[PBEsol] tetragonal Al2WMo [P4mm, tetragonal]: cell volume (4 atoms) = 60.52 Å³, volume per atom = 15.13 Å³
[PBE+D3(BJ)] orthorhombic K2FCl [Pma2, orthorhombic]: unit-cell volume = 213.8 Å³, number of atoms in the cell = 8, volume per atom = 26.73 Å³
[PBEsol] trigonal RhNiAl [P3m1, trigonal]: volume of the conventional unit cell = 77.63 Å³, number of formula units Z = 2
[MS-PBEl] monoclinic TiRu2RhAl2 [P2/m, monoclinic]: unit-cell volume = 82.30 Å³, number of formula units Z = 1, volume per atom = 13.72 Å³
[PET-MAD-S 1.6 (machine-learned potential)] rhombohedral Si2CGe [R3m, rhombohedral]: unit cell volume (hexagonal axes) = 181.8 Å³, number of formula units Z = 3
[r2SCAN] wurtzite InP [P63mc]: unit cell volume = 102.9 Å³, number of atoms in the cell = 4
[vdW-DF-cx] hexagonal Cu2Si [P-62m, hexagonal]: cell volume (9 atoms) = 108.9 Å³
[HSE06] rhombohedral LiAsF6 (lithium hexafluoroarsenate) [R-3, rhombohedral]: conventional cell volume (hexagonal axes, Z = 3) = 301.7 Å³
[PBEsol] hexagonal HfTi7S8 [P-6m2, hexagonal]: volume of the conventional unit cell = 234.3 Å³, number of formula units Z = 1
[r2SCAN] MgCdTaPd9 [I4/mmm]: cell volume V = 742.4 Å³, number of formula units Z = 4
[PET-OMat-S (machine-learned potential)] cubic AlB3P4 [P-43m, cubic]: cell volume = 111.9 Å³, number of atoms in the cell = 8
[PBE] bcc molybdenum: cell volume = 31.63 Å³, number of atoms in the cell = 2